Simulation summary

With HSE06, we obtain for NaAlSiO4 in I-4 a volume of the unit cell of 188.7 Å³ and a number of atoms in the cell of 14. Calculations on ZrVMn in Imma with PBEsol yield a volume of the unit cell (Z = 4) of 178.2 Å³ and a volume per atom of 14.85 Å³. Calculations on Ga3B2As5 in R3m with PBEsol yield a volume of the unit cell (hexagonal axes) of 566.0 Å³, a number of formula units Z of 3 and a volume per atom of 18.87 Å³. With r2SCAN, we obtain for Sc4AuSbO in Cmcm a volume of the unit cell (Z = 4) of 540.7 Å³. With SevenNet-0 (machine-learned potential), we obtain for HfZrTa3NbC6 in Cm a volume of the unit cell of 281.9 Å³ and a number of formula units Z of 2. With r2SCAN+SOC, we obtain for GeSi6C in P3m1 a volume of the unit cell of 143.8 Å³ and a number of formula units Z of 1. With r2SCAN, we obtain for Nb5GaSi2 in I4/mcm a volume of the unit cell (32 atoms) of 521.3 Å³ and a volume per atom of 16.29 Å³. With PET-OMat-S (machine-learned potential), we obtain for MoCo3 in Pm-3m a volume of the unit cell of 45.93 Å³ and a number of formula units Z of 1. With PBE+D3(BJ), we obtain for W3MoSe8 in Pmm2 a volume of the unit cell of 238.1 Å³ and a number of atoms in the cell of 12. Calculations on TaGeBi in P4/nmm with r2SCAN yield a volume of the unit cell (Z = 2) of 122.3 Å³. With r2SCAN, we obtain for Mg2TeO5 in Cmcm a volume of the unit cell (Z = 4) of 389.8 Å³. With HISS, we obtain for NbV5In2 in I4/mmm a volume of the unit cell (16 atoms) of 247.5 Å³.